DFT results

| formula | symmetry | theory | result |
|---|---|---|---|
| monoclinic Ba2LaMoO6 | C2/m, no. 12 | r2SCAN+U | AFM ordering temperature (TN) 20 K; molecular-field ordering temperature 42 K; paramagnetic Curie–Weiss temperature -43 K; energy width of the spin-wave spectrum 22 meV; maximum magnon velocity v_max 16 km/s; lowest spin-wave speed c_min 1.7 km/s |
| orthorhombic Al2La8Mg | Immm, no. 71 | r2SCAN | average Bader charge of La 0.48 e; average Bader charge of Mg -0.62 e; average Bader charge of Al -1.59 e |